Computed values

- LiNi2P2 (I4/mmm), +4.5% biaxial strain in the (001) plane: PBEsol+DMFT electronic heat capacity coefficient γ 7.240 mJ/(mol K²)